Calculated properties

crystal & space group & system & theory & remark & result \\
\hline
monoclinic AsCa$_2$NZn & P2$_1$/m, #11 & C dopant on a N site & the study of a defect (r2SCAN+rVV10, along one configuration coordinate) & - & total Huang-Rhys (HR) factor of the defect centre 6.9; RT width of the acceptor PL band 0.308 eV \\
SrBiSe2F & P4/nmm & - & r2SCAN+rVV10 & - & electron effective mass for density of states calculations 0.97 mₑ; conduction band effective density of states N$_c$ at 300 K 2.4e+19 cm^-3; CB1–CB2 separation 0.00 eV; m$_h$* 0.25 mₑ; hole DOS mass m$_{dh}$ 1.4 mₑ; effective density of states in the valence band at 300 K 3.9e+19 cm^-3 \\
orthorhombic Cu$_3$AsS$_4$(010)/hexagonal MoTe$_2$(0001) stack & - & - & r2SCAN+rVV10 & - & ideal work of separation (W$_{sep}$) 0.360 J/m2; d$_{min}$ (film–substrate) 2.92 Å; interface dipole 0.509 eV \\
cubic CaO(100) deposited on trigonal BaMg$_2$Sb$_2$(0001) & - & - & r2SCAN+rVV10 with HSE06 band edges & - & valence-band edge of the film above that of the substrate -2.77 eV; conduction-band edge of the film above that of the substrate 1.38 eV \\
monoclinic Cu$_8$In$_7$S$_8$Se$_8$V & C2, #5 & (021) surface plane & r²SCAN & - & γ$_{surf}$ 0.46 J/m2 \\
Ba3ZnON2 & P4/mmm & - & HSE06 with spin–orbit coupling & - & thermopower of the undoped material at 600 K assuming DOS-proportional scattering -723 μV/K; thermopower of the undoped material at 900 K assuming DOS-proportional scattering -574 μV/K \\
NiAl(001)/GaAs(001) interface with Mg substituted for Ga & - & 0.78×10¹⁴ cm⁻² & r²SCAN & the reference site may not be converged; an idealized interface; this method failed its lab check on Si and Ge & E(solute at interface) − E(solute in bulk GaAs) -0.65 eV \\
cubic Fe(100)/cubic MgAl$_2$O$_4$(100) stack, fit 2 & - & - & r2SCAN+rVV10 & - & d$_{min}$ (film–substrate) 1.88 Å \\